Calculated properties

Crystal	Space group	Theory	ρ(300 K) for 8 nm × 8 nm wire (r2SCAN, SOC-corrected where applicable) [μΩ·cm]	Drude relaxation time at 300 K (r2SCAN, with any spin-orbit correction) [fs]	Ziman resistivity ρ_e-ph at T = 77 K (r²SCAN plus SOC correction, if any) [μΩ·cm]	Drude plasma energy at the r2SCAN level, with any correction for the spin-orbit interaction [eV]	d ln ρ_e-ph/dT at T = 300 K (r2SCAN, SOC-corrected where applicable) [% per K]	Ratio of worst-direction to best-direction resistivity in r2SCAN, after any SOC correction
Zr3NbC4	R-3m	r²SCAN	59.2	7.4	3.65	4.24	0.447	1.03